Calculations on Ag₂HF₃ (P1̄, No. 2) with DFT-r2SCAN yield a total spin moment of 0.00 μB/formula unit.

With DFT-r2SCAN, we obtain for FeZn (P4/mmm, No. 123) a magnetic moment per formula unit of 2.5 μB.

With DFT-HSE06, we obtain for Zn3SeS2 (Cmc21) a total magnetic moment per formula unit of 0.00 μB.

With r2SCAN+U+rVV10, we obtain for In₂V₂O₇ (Pnma, No. 62) a total spin moment of 2.00 μB/formula unit.

With DFT-r2SCAN, we obtain for Zr₁₃N₁₄ (C2/m, No. 12) a total spin moment per formula unit of 0.00 μB.

With DFT-r2SCAN, we obtain for V₅Ru₂Pt₃ (P4/mmm, No. 123) (remark: the magnetic order is undecided) a magnetic moment of 0.42 μB per formula unit.

Calculations on Y2(BO3)Cl3 (P-62m) with r2SCANh yield a net moment of 0.00 μB/formula unit.

Calculations on Cr2V2O2(BO4)(PO4) (C2) with DFT-r2SCAN yield a magnetic moment of 0.00 μB/formula unit.

Calculations on Sr8Mo6O21 (P1) with DFT-r2SCAN yield a total spin moment per formula unit of 0.01 μB.

Calculations on Na₂Si₂O₅ (Cc, No. 9) with r2SCAN+rVV10 yield a magnetic moment of 0.00 μB/formula unit.

With DFT-PBEsol, we obtain for NpCu₄Al₈ (I4/mmm, No. 139) (remark: doubtful; other calculations of this phase find no net moment) a magnetic moment of 4.38 μB per formula unit.

With optB86b-vdW, we obtain for alpha-Bi₂Se₃ a magnetic moment of 0.00 μB per formula unit.